Al1 B1 Mn1 (Cmcm) was studied in PBE, where its V/N equals 10.2 Å^3/atom.
K1 Na1 O1 (P4/nmm) was studied in r2SCAN with spin-orbit coupling, where its r2SCAN spin splitting at the valence band maximum equals 0.000 meV, its Rashba spin-orbit coupling strength at the top of the valence band in r2SCAN equals 0.00 eV Å, its spin splitting at the bottom of the conduction band with the r2SCAN meta-GGA equals 0.000 meV, its Rashba coupling strength αR at the bottom of the conduction band in r2SCAN equals 0.00 eV Å and its valley splitting Δv of the valence band edge at the r²SCAN level equals 0.000 meV.
Within r2SCAN, Ba1 Mn4 O8 Sr1 (Immm) is found to have a largest on-site spin moment of 3.550 Bohr magnetons.
Ac2 O4 Se1 Si1 (Pbcm) was studied in HSE06, where its calculated band-gap energy equals 3.75 eV.
N3 Ta2 V1 (P-6) was studied in PBEsol, where its single-crystal elastic constant C44 equals 179.8 GPa, its intraband plasma frequency ωp (isotropic average) equals 2.810 eV, its in-plane Drude plasma frequency equals 2.806 eV, its intraband plasma energy for polarisation parallel to the c axis equals 2.816 eV, its orientationally averaged ρλ figure of merit equals 30.96 10⁻¹⁶ Ω m² and its bulk resistivity × MFP, basal plane equals 29.74 10⁻¹⁶ Ω m².
C1 N1 Sc1 Ti1 (R3m) was studied in PET-OMAD-S (machine-learned potential), where its bulk modulus equals 214 GPa.
argentic fluoride (AgF2) (P21/c) was studied in PBE+D3(BJ), where its average interlayer distance d equals 3.026 Å.
Within r2SCAN, Fe1 Os1 Si1 Ti1 (F-43m) is found to have a mass per unit volume of 10.66 g/cm3, an energy above the lowest-energy combination of other phases of 37 meV/atom and a cohesion energy of 6.13 eV per atom.
Li3TlSi (R3m) was studied in r2SCAN, where its formation energy per atom equals -0.17 eV per atom.
Within r2SCAN, MgMn2Ni3Sb3 (Imm2) is found to have a mass per unit volume of 7.14 g/cm3, an energy above the lowest-energy combination of other phases of 11 meV/atom, a cohesion energy of 3.70 eV per atom and a density of states at the Fermi level of 0.37 per eV per atom.
Cl6 Cs3 Lu1 (Fm-3m) was studied in r2SCAN, where its calculated band-gap energy equals 5.55 eV.
Within r2SCAN, Be1 Si1 Yb1 (P63/mmc) is found to have a maximum local moment m_max of 0.28 Bohr magnetons, a saturation magnetic polarisation Js of 0.00 T and a magnitude of the spin polarisation P at the Fermi energy of 84 %.
Ge1 Sc1 Y1 (P4/nmm) was studied in r2SCAN, where its V/N equals 23.2 Å^3/atom.
Measurements on HgS (cinnabar, P3121) find a longitudinal speed of sound of 2.4 km/s and a transverse speed of sound of 1.27 km/s. Measurements on HgS (phase not stated) find a Debye temperature of 152 K (calorimetric, extrapolated to 0 K). Within PET-OMAD-S (machine-learned potential), zincblende mercury(II) sulfide is found to have a longitudinal acoustic velocity (polycrystalline average) of 3.174 km s⁻¹, a shear sound speed (polycrystalline) of 1.346 km s⁻¹ and an elastic Debye temperature θD of 154.3 K.
In experiments on Li2Si2O5 (phase not stated), the formation enthalpy is -2560.9 kJ/mol (single crystal, 298.15 K, solution calorimetry). Within r2SCAN, LS2 (Li2Si2O5) (Aem2) is found to have a formation energy per atom of -2.83 eV per atom.
Within PBEsol, Cu substituting for Ag in NaAg2 (P6/mmm) (1 in 18) is found to have a density of states within about 0.4 eV of the Fermi energy of 0.268 states/eV per atom.